Calculated properties

## AlPd$_2$La [No. 166]
r2SCAN results
energy above hull (E$_{hull}$): 0.0 meV per atom
atomisation energy per atom: 4.83 eV atom⁻¹
density of states at the Fermi energy: 0.53 per eV per atom
unrenormalised electronic heat capacity coefficient: 4.96 mJ/(mol K²)
ρ$_{calc}$: 7.52 g/cm³